According to DFT-r2SCAN, the La-Ni-Ru compound La3Ni3Ru (space group C2/m, monoclinic) has a number of 5d electrons per lanthanum atom in filled states of 2.2, an occupied La 5d band centre relative to E_F of -2.12 eV, a number of 4f electrons per lanthanum atom in filled states of 0.2, an occupied La 4f band centre relative to E_F of -1.61 eV, a number of 3d electrons per nickel atom in filled states of 8.8 and an occupied Ni 3d band centre relative to E_F of -1.89 eV.